Sc3TaN4 in Cmmm / anisotropic Eliashberg theory in PBEsol / critical temperature within the anisotropic Migdal–Eliashberg formalism 4.0 K